- InSbO<sub>4</sub> (indium antimonate) (Cmmm, No. 65): r²SCAN average volume of indium atoms by Bader partitioning 11.2 Å³, average volume of antimony atoms by Bader partitioning 9.3 Å³, average volume of oxygen atoms by Bader partitioning 13.3 Å³
- Rb3PaSn2Te6 (C2/m): r2SCAN+rVV10 ΔH<sub>f</sub> -0.94 eV/atom
- P6<sub>3</sub>22 CaTa<sub>4</sub>O<sub>11</sub>(10-12) deposited on Fm-3m GeTe(110): r2SCAN+rVV10 minimum distance across the interface d<sub>min</sub> 1.86 Å
- Nb3V8Au (P3m1): r²SCAN (remark: metallic, and in good metals electrons carry most of the heat) B/G 2.71, longitudinal wave velocity 5.69 km/s, transverse elastic wave velocity v<sub>t</sub> 2.83 km/s, Debye velocity 3.18 km/s, Θ<sub>D</sub> 384 K, minimum lattice contribution to the thermal conductivity 1.0 W/m·K
- zinc blende cadmium telluride (F-43m, No. 216), Ga–Ga defect pair (Ga<sub>Cd</sub>–Ga<sub>Cd</sub>): HSE06 metastable charge-state transition level (1+/2+) referenced to the VBM 1.33 eV, metastable charge-state transition level (1+/2+) under the CBM 0.18 eV, metastable charge-state transition level (0/1+) referenced to the VBM 1.34 eV, metastable charge-state transition level (0/1+) under the CBM 0.18 eV
- IrAgZnGa (F-43m): PET-OMat-S (machine-learned potential) (remark: without LO-TO splitting) top zone-centre optical mode 165 cm^-1
- Nb15IrC8 (Cm): PBEsol bulk modulus B 235 GPa
- ScZrNiCu (Amm2): r²SCAN ε<sub>2</sub> at 3 eV excluding the intraband (Drude) term 13, ε<sub>2</sub> at 5 eV excluding the intraband (Drude) term 7.5
- Tl2BeSnTe4 (I-42m): r2SCAN+rVV10 shifted to the HSE06 gap n(E ⊥ c) at 589 nm 3.87, refractive index at 589 nm for light polarized along c 5.00
- SrLa4Ag5 (P4/mmm): r²SCAN G 18.5 GPa, modulus of elasticity in tension 49.2 GPa, ν 0.33, calculated density 6.97 g/cc, bulk modulus under hydrostatic loading 48.6 GPa, elastic anisotropy index Aᵁ 0.15
- Ni<sub>3</sub>NCl<sub>2</sub>I (Pm, No. 6): PBEsol ΔH<sub>f</sub> -0.23 eV/atom
- Hf<sub>4</sub>BN<sub>2</sub> (Cmcm, No. 63): r²SCAN G 130 GPa, modulus of elasticity in tension 326 GPa, ν 0.25, calculated density 13.1 g/cc, bulk modulus under hydrostatic loading 219 GPa, elastic anisotropy index Aᵁ 0.09
- La<sub>4</sub>AuGe<sub>3</sub> (Pmm2, No. 25): r²SCAN ΔH<sub>f</sub> -0.91 eV/atom
- ordered Mg<sub>0.75</sub>Zn<sub>0.25</sub>Se (Cm, No. 8): PBEsol+U directional harmonic mean hole mass ⟨1/m<sub>h</sub>*⟩⁻¹ 0.451 m₀
- Cs<sub>2</sub>TcBr<sub>5</sub>F (I4mm, No. 107): r2SCAN+rVV10 EFG tensor eigenvalue V<sub>zz</sub> for Cs 3.15 ×10²¹ V/m², electric field gradient asymmetry η at the cesium nucleus 0.02, magnitude of e²qQ/h at the Cs site 0.261 MHz, highest ν<sub>NQR</sub>(Cs) 0.056 MHz, EFG tensor eigenvalue V<sub>zz</sub> for Tc -5.69 ×10²¹ V/m², electric field gradient asymmetry η at the technetium nucleus 0.00
- Ag<sub>3</sub>In<sub>3</sub>SnS<sub>8</sub> (R-3m, No. 166): r²SCAN electron density-of-states effective mass 0.72 m₀, effective conduction band density of states (300 K) 1.5e+19 cm^-3, energy distance from the lowest conduction band to the next 0.00 eV, valence-band hole effective mass 0.66 m₀, density of states effective mass of holes 3.8 m₀, N<sub>v</sub> at room temperature 1.9e+20 cm^-3